Computed values

rhombohedral Pb2ZrSnO6 (space group R3m), at a pressure of 7.5 GPa
functional: PBEsol
enthalpy relative to the Fm-3m phase: -18.05 meV atom⁻¹